Simulation summary

Ge2Te3 (P-31m, trigonal) was studied in r2SCAN+rVV10, where its vibrational entropy (50 K) equals 41.5 J/(mol K), its vibrational entropy (100 K) equals 98.5 J/(mol K), its vibrational entropy (200 K) equals 174.0 J/(mol K), its vibrational entropy (298 K) equals 221.5 J/(mol K), its vibrational entropy (600 K) equals 307.0 J/(mol K) and its vibrational entropy (1000 K) equals 370.5 J/(mol K).